As5BiCa8 [I-4] | r2SCAN+rVV10 | volume: 26 Å³/atom
Co3FePt [P2_1/m] | PET-OMat-S (machine-learned potential) | volume: 12 Å³/atom
In12RhSc4 [Im-3m] | r2SCAN | volume: 23 Å³/atom
Ba2OHI [P1] | PBEsol (remark: doubtful: it relaxed to a cell whose proportions differ from the given one's by over 8%) | volume: 29 Å³/atom
GaInN2Ti4 [P-6m2] | r2SCAN | volume: 14 Å³/atom
In2NiRu [P4/mmm] | r2SCAN | volume: 16 Å³/atom
Ba2Zn3 [R-3m] | r2SCAN | volume: 33 Å³/atom
Ge7Si [P-4m2] | GFN1-xTB (tight binding) | volume: 24 Å³/atom
AsCu2La2P [C2/m] | PBEsol | volume: 20 Å³/atom
Dy4Se3Si [I4/mmm] | PBEsol (remark: doubtful: the run may have ended in a false, metastable or unconverged electronic or spin state) | volume: 24 Å³/atom
MgTe8Zn7 [I-42m] | PET-OMat-S+D3(BJ) (machine-learned potential) | volume: 29 Å³/atom
Cd3Cu8MoSe8Sn4Te8 [Cm] | r2SCAN+rVV10 | volume: 27 Å³/atom